Calculated properties

We ran r²SCAN+rVV10 on NiCoMoS4 [P1, triclinic] and found that its unit cell volume is 1002 Å³, its number of atoms in the cell is 63 and its volume per atom is 15.90 Å³. We ran r2SCAN on LiGdPtGe2 [I-4m2, tetragonal] and found that its conventional cell volume (Z = 2) is 178.8 Å³. When Au3AgIn5 [I-4m2, tetragonal] is calculated with PET-OMat-S (machine-learned potential), the unit cell volume (Z = 2) is 433.1 Å³. When BaInBi2 [C2/c, monoclinic] is calculated with r²SCAN+rVV10, the unit cell volume is 563.5 Å³ and the number of formula units Z is 4. We ran PBEsol on tin monocarbide [P63mc, hexagonal] and found that its cell volume V is 255.0 Å³ and its number of atoms in the cell is 16. When KHgBrF2 [P21/m, monoclinic] is calculated with r²SCAN+rVV10, the unit cell volume (Z = 2) is 225.2 Å³. When rock-salt ScN [Fm-3m] is calculated with LAK, the cell volume V (8 atoms) is 92.96 Å³. We ran LDA on Sb4AlGaN3P3 [P3m1, trigonal] and found that its cell volume (Z = 2) is 497.1 Å³ and its volume per atom is 20.71 Å³. We ran HISS on In4AsN3 [Pm-3m, cubic] and found that its volume of the unit cell (Z = 1) is 118.8 Å³. When Cs3Cd2PuBr9 [P-3m1, trigonal] is calculated with r²SCAN+rVV10, the volume of the conventional unit cell (Z = 1) is 538.2 Å³. When YV2Ga2 [I4/mmm, tetragonal] is calculated with HSE06, the unit-cell volume is 173.8 Å³ and the number of atoms in the cell is 10. We ran PBEsol on Al2PSb [Ama2, orthorhombic] and found that its cell volume V is 785.1 Å³ and its number of formula units Z is 8. We ran LAK on SnGeCO6 [P312] and found that its cell volume V (Z = 1) is 82.58 Å³. When MnFeAlB2 [Cmcm, orthorhombic] is calculated with r2SCAN, the cell volume V is 184.0 Å³ and the number of atoms in the cell is 20. We ran PBEsol on Ga4SnSb2Te [Fmm2] and found that its unit cell volume (Z = 12) is 2792 Å³. We ran LDA on chalcopyrite cadmium silicon diarsenide [I-42d, tetragonal] and found that its unit-cell volume is 371.5 Å³ and its number of atoms in the cell is 16. We ran r2SCAN on Pu2CuSi2 [C2/m, monoclinic] and found that its conventional cell volume is 391.8 Å³ and its number of formula units Z is 4. When BaPd2Bi2 [P4/mmm, tetragonal] is calculated with MACE-MPA-0 (machine-learned potential) (remark: doubtful: it relaxed to a cell whose proportions differ from the given one's by over 8%), the cell volume V (5 atoms) is 142.9 Å³. We ran MACE-MPA-0 (machine-learned potential) on Ta2NbWO8 [P-1] (remark: doubtful: it relaxed to a cell whose proportions differ from the given one's by over 8%) and found that its unit-cell volume is 148.1 Å³ and its number of formula units Z is 1. When PtCd5 [P-6m2] is calculated with rVV10, the unit cell volume is 127.7 Å³ and the number of atoms in the cell is 6. When Ru2Ni3Al5 [Cmmm, orthorhombic] is calculated with PBEsol, the conventional cell volume (Z = 2) is 247.4 Å³. When LiSn3 [Pm-3m, cubic] is calculated with r2SCAN, the volume of the conventional unit cell is 98.36 Å³, the number of atoms in the cell is 4 and the volume per atom is 24.59 Å³. We ran r2SCAN on CsAl3Si2F18 [P3m1, trigonal] and found that its unit cell volume is 332.4 Å³ and its number of atoms in the cell is 24. When In7P4As3 [R3m] is calculated with r2SCAN, the cell volume V (hexagonal axes) is 1130 Å³ and the number of formula units Z is 3.